Simulation summary

Crystal, Symmetry, Method, Result
Cu₄ScP₂, P4₂/mnm, r²SCAN, conventional cell volume 185.2 Å³; number of atoms in the cell 14
Rh₄TiHf₃Ge₄, Pm, PET-OMat-S (machine-learned potential), conventional cell volume 196.1 Å³; number of formula units Z 1
ordered CuSiAs₁.₅P₀.₅, C2, r²SCAN, volume of the conventional unit cell 313.6 Å³; number of atoms in the cell 16; volume per atom 19.60 Å³
Ta, Im3̄m, RPBE, unit cell volume 37.24 Å³; number of atoms in the cell 2
GaTb₄SbS₉, Aea2, r2SCAN+rVV10, unit cell volume 2616 Å³; number of atoms in the cell 120
Ru₇Lu₄Ge₆, Im3̄m, r²SCAN, unit cell volume (Z = 2) 559.0 Å³
Cu₂NiGeP₄, I4̄, r2SCAN+rVV10, volume of the conventional unit cell 276.5 Å³; number of atoms in the cell 16; volume per atom 17.28 Å³
AuRhPt₂Ba₂B₄, C222, vdW-DF3-opt2, volume of the conventional unit cell (20 atoms) 354.0 Å³